## Al5NiRu4 (space group C2/m), +3% uniaxial strain along [010]
TM results
density of states within about 0.2 eV of the Fermi level: 0.490 states/eV per atom

## CdInIrRh (space group F-43m)
LDA+SOC results
density of states within about 0.2 eV of the Fermi level: 0.341 states/eV per atom
mean Fermi velocity: 6.531 10⁵ m/s
shear modulus (Hill average): 71.80 GPa
Young's modulus (Hill average): 192.4 GPa
elastic constant C11: 249.5 GPa
elastic constant C12: 175.5 GPa

## CoIn2 (space group I4/mcm)
DFT-r2SCAN results
remark: doubtful
density of states within about 0.2 eV of the Fermi level: 0.650 states/eV per atom
shear modulus (Hill average): 53.25 GPa
Young's modulus (Hill average): 135.9 GPa
elastic constant C11: 159.3 GPa
elastic constant C12: 65.18 GPa
elastic constant C13: 59.88 GPa

## LiPd2Pt (space group P4/mmm)
DFT-r2SCAN results
density of states within about 0.2 eV of the Fermi level: 0.773 states/eV per atom
mean Fermi velocity: 3.867 10⁵ m/s
Drude plasma energy (mean over directions): 5.818 eV
Drude plasma energy (in the basal plane): 5.440 eV
Drude plasma energy (along c): 6.509 eV
resistivity times mean free path, ρλ (mean over directions): 8.145 10⁻¹⁶ Ω m²

## Ba2HfNbSe6 (space group P4/mmm)
vdW-DF results
density of states within about 0.2 eV of the Fermi level: 0.323 states/eV per atom

## AlAs2In3Sb2 (space group R3m), -2.4% biaxial strain in the (0001) plane
DFT-r2SCAN results
density of states within about 0.2 eV of the Fermi level: 0.026 states/eV per atom
energy relative to the unstrained cell: 12.15 meV/atom
mean in-plane stress, positive in tension: -2.772 GPa

## Al, at 5 GPa
DFT-PBEsol results
density of states within about 0.2 eV of the Fermi level: 0.376 states/eV per atom
mean Fermi velocity: 14.69 10⁵ m/s
enthalpy relative to the bcc structure: -110.3 meV/atom

## Bi4CuPd3Sr2 (space group P-4m2), -0.8% uniaxial strain along [100]
TM results
density of states within about 0.2 eV of the Fermi level: 0.458 states/eV per atom

## Fe6GaTl (space group P4/mmm)
DFT (LDA) results
density of states within about 0.2 eV of the Fermi level: 0.563 states/eV per atom
spin polarisation near the Fermi level: -14.67 %
largest spin moment on one atom: 2.387 μB
magnetocrystalline anisotropy (positive for an easy axis): 0.049 meV/atom
magnetocrystalline anisotropy per volume (positive for an easy axis): 0.651 MJ/m³
orbital moment of the most magnetic element: 0.071 μB

## Al2CdHfO6 (space group P-6m2)
DFT-r2SCAN results
density of states within about 0.2 eV of the Fermi level: 0.089 states/eV per atom

## Ta2CSeTe, sheet, two layers, parallel, Te over Ta
r2SCAN+D3(BJ) results
density of states within about 0.2 eV of the Fermi level: 0.177 states/eV per atom
binding energy of the two layers: 0.546 J/m²

## CaSbSc (space group P4/nmm)
WC results
density of states within about 0.2 eV of the Fermi level: 1.125 states/eV per atom

## MgZr2Mo (space group P4/mmm), +0.75% uniaxial strain along [001]
r2SCAN+rVV10 results
density of states within about 0.2 eV of the Fermi level: 0.895 states/eV per atom
mean Fermi velocity: 3.360 10⁵ m/s
energy relative to the unstrained cell: 0.180 meV/atom
uniaxial stress, positive in tension: 0.413 GPa

## ScTe (space group P63/mmc)
HLE17 results
density of states within about 0.2 eV of the Fermi level: 0.801 states/eV per atom

## Mn2Sn2Tm (space group I4/mmm), on the lattice of TmMn2Ge2
DFT-r2SCAN results
density of states within about 0.2 eV of the Fermi level: 0.996 states/eV per atom
spin polarisation near the Fermi level: -48.29 %
largest spin moment on one atom: 3.462 μB

## Ga2Pd4ScZr (space group P-6m2)
DFT-HSE06 results
density of states within about 0.2 eV of the Fermi level: 0.558 states/eV per atom